DFT results

ordered PbHf0.75Ti0.25O3 (space group Pc, no. 7) by r2SCAN → volume of the unit cell (40 atoms) 556.4 Å³, volume per atom 13.91 Å³
ordered Mo0.375W0.625 (space group Cmmm, no. 65) by HSE06 → volume of the unit cell (16 atoms) 250.7 Å³, volume per atom 15.67 Å³
NaPbI3 (space group P3m1) by r²SCAN+rVV10 → volume of the unit cell 197.2 Å³, number of atoms in the cell 5
gamma-platinum dibismuthide by r2SCAN → volume of the unit cell (9 atoms) 241.4 Å³